Calculations on V4MnCo3 [Im-3m, cubic] (double counting: fixed, bands: r2scan, kelvin: 600) with r2SCAN+DMFT at 600 K with a fixed double counting yield a magnetic-ion share of the DMFT DOS at the gap edge where that share is smaller (0 if gapless or if a wide band sets the gap) of 0.00 % and an electronic heat capacity coefficient by DMFT of 92.0 mJ/(mol K²).